DFT results

According to r2SCAN+rVV10, Ga3InS4 in P6_3/mmc has a unit cell volume of 733.1 Å³ and a number of formula units Z of 4.

According to LAK, GaTlMg10 in C2 has a unit cell volume of 528.3 Å³ and a number of formula units Z of 2.